DFT results

Q: What does HSE06 give for BeHg₃Se₃Te (Amm2, #38)?
A: The unit cell volume (16 atoms) is 440.4 Å³.

Task: estimate the PBEsol result for MgPd₃ (Pmmn, #59).
Answer: cell volume V (8 atoms) 119.8 Å³ and volume per atom 14.98 Å³

Q: What does r2SCAN+U+rVV10 give for CoSb₂F₁₂ (P-1, #2)?
A: The unit-cell volume is 191.8 Å³ and the number of atoms in the cell is 15.

Q: What does PBEsol give for GeSi₄C₅ (R3m, #160)?
A: The cell volume (hexagonal axes) is 319.3 Å³ and the number of formula units Z is 3.

Task: estimate the r2SCAN result for Sc₃Ge₂N₃O₄ (I-4m2, #119).
Answer: cell volume V (24 atoms) 253.7 Å³ and volume per atom 10.57 Å³

Q: What does PET-MAD-S 1.6 (machine-learned potential) give for Al₂SbAsS₆Se₂ (P1, #1)?
A: The unit cell volume is 316.2 Å³, the number of formula units Z is 1 and the volume per atom is 26.35 Å³.

Task: estimate the vdW-DF3-opt2 result for La₂PtN₂ (Fmmm, #69).
Answer: cell volume 353.5 Å³ and number of formula units Z 4

Q: What does SOGGA11 give for SrYAuSe₃ (P2₁/m, #11)?
A: The volume of the conventional unit cell (Z = 2) is 322.9 Å³.

Q: What does r2SCAN+rVV10 give for Sc2HfC2Bi2 (R-3m)?
A: The unit-cell volume (hexagonal axes) is 412.0 Å³ and the number of formula units Z is 3.

Q: What does r2SCAN+U give for NiMoO4 (Cmcm)?
A: The unit cell volume (24 atoms) is 304.3 Å³.

Task: estimate the SevenNet-l3i5+D3(BJ) (machine-learned potential) result for SiGeS2Se2 (Imma) (remark: doubtful: it relaxed to a cell whose proportions differ from the given one's by over 8%).
Answer: volume of the unit cell 603.3 Å³ and number of formula units Z 4

Q: What does PET-OMAD-S (machine-learned potential) give for Ge₇STe₆ (R-3m, #166)?
A: The unit-cell volume (hexagonal axes, 42 atoms) is 1035 Å³ and the volume per atom is 24.64 Å³.

Task: estimate the r2SCAN result for RbBeTiS₃ (Cmcm, #63).
Answer: conventional cell volume 510.2 Å³ and number of formula units Z 4

Q: What does HSE06 give for Ba₂Zn₄Si₃Ge (Amm2, #38)?
A: The unit-cell volume is 417.8 Å³ and the number of formula units Z is 2.

Q: What does PBEsol give for Ta₃W₂Ru (Cmmm, #65)?
A: The unit-cell volume is 389.0 Å³, the number of atoms in the cell is 24 and the volume per atom is 16.21 Å³.

Q: What does HSEsol give for Cr6WSi (Pm-3)?
A: The volume of the unit cell is 93.30 Å³ and the number of atoms in the cell is 8.

Q: What does r2SCAN+rVV10 give for Hg₂SnS₂Br₂ (P2₁/c, #14)?
A: The cell volume V is 779.2 Å³ and the number of atoms in the cell is 28.

Task: estimate the MACE-MPA-0 (machine-learned potential) result for Y₄ZrSc₃P₄ (C2/m, #12).
Answer: volume of the unit cell 497.0 Å³ and number of atoms in the cell 24

Q: What does PBEsol give for BaMg₂Au (R3m, #160)?
A: The cell volume (hexagonal axes) is 347.1 Å³ and the number of atoms in the cell is 12.

Q: What does PBEsol give for Ti2NiPtAl10 (I4/mmm)?
A: The unit cell volume is 439.6 Å³ and the number of formula units Z is 2.

Task: estimate the PBEsol result for rock-salt VC (Fm-3m).
Answer: unit cell volume (Z = 4) 69.76 Å³ and volume per atom 8.720 Å³

Task: estimate the PBEsol result for YbFe₂Ge₂ (I4/mmm, #139).
Answer: volume of the conventional unit cell 154.3 Å³ and number of formula units Z 2

Task: estimate the vdW-DF-C09 result for ordered Cs₀.₅K₀.₅LiCdO₂ (Cm, #8).
Answer: cell volume V (20 atoms) 325.7 Å³

Q: What does HSE06 give for YInSc₂Al₂N₆ (Cm, #8)?
A: The unit cell volume is 265.2 Å³ and the number of atoms in the cell is 24.